r2SCAN meta-GGA gives NaSrHg2 (space group Fm-3m) a cell volume of 453.8 Å³, a number of formula units Z of 4 and a volume per atom of 28.36 Å³. PBE+D3(BJ) predicts that STeW (space group Cm) has a unit cell volume of 386.2 Å³ and a number of formula units Z of 6. vdW-DF-C09 predicts that HfSe6Ti2 (space group P-31m) has a unit cell volume of 200.7 Å³, a number of formula units Z of 1 and a volume per atom of 22.29 Å³. r2SCAN0 predicts that ErPt2 Laves phase has a unit cell volume (Z = 8) of 431.5 Å³. MACE-MPA-0 (machine-learned potential) gives C4MoTi2V4W (space group Cm) a volume of the unit cell (24 atoms) of 283.7 Å³. rev-vdW-DF2 predicts that Br2Ni2OS (space group Pmm2) has a conventional cell volume of 111.0 Å³ and a number of formula units Z of 1. r2SCAN+rVV10 predicts that Cd4SSeTe2 (space group I-42m) has a cell volume of 487.2 Å³ and a number of formula units Z of 2. HSE06 hybrid DFT predicts that Ga2Se5 (space group I4/m) has a volume of the conventional unit cell of 356.6 Å³ and a number of formula units Z of 2. r2SCAN meta-GGA predicts that YCo2P2 (space group P-3m1) has a unit-cell volume of 76.00 Å³ and a number of atoms in the cell of 5. PBE+U predicts that EuLiPdSi2 (space group P4/nmm) has a unit cell volume (10 atoms) of 194.5 Å³. vdW-DF2 predicts that Cd3SSe4Sn2 (space group R3m) has a unit cell volume (hexagonal axes, Z = 3) of 822.4 Å³ and a volume per atom of 27.41 Å³. DFT (PBE) predicts that CdHf2 (space group I4/mmm) has a unit-cell volume (Z = 2) of 131.8 Å³.